Simulation summary

When Co1 La1 Sb2 in P4/nmm is calculated with DFT (r2SCAN) (remark: other calculations of this phase find no net moment), the magnetic moment is 1.32 μB/formula unit.

When pyrite-type MnSe2 in Pa-3 is calculated with BLYP (remark: in its own antiferromagnetic order), the magnetic moment is 0.00 μB/formula unit.

When Cd1 P7 Rb1 in P321 is calculated with DFT (r2SCAN), the magnetic moment is 0.00 μB/formula unit.

When HfV2S4 in P21212 is calculated with DFT (r2SCAN), the magnetic moment is 0.00 μB/formula unit.

We ran DFT (r2SCAN) on Cs6InAs3 in P21/m and found that its magnetic moment is 0.00 μB/formula unit.

We ran DFT (r2SCAN) on O5 Ta2 Zn1 in P2_1/c and found that its magnetic moment is 0.00 μB/formula unit.

We ran DFT (r2SCAN) on La2 O6 U1 in Fddd and found that its magnetic moment is 0.00 μB/formula unit.

When KCaGd4YO5Cl6 in P3 is calculated with DFT (r2SCAN) (remark: the magnetic order is undecided), the magnetic moment is 0.00 μB/formula unit.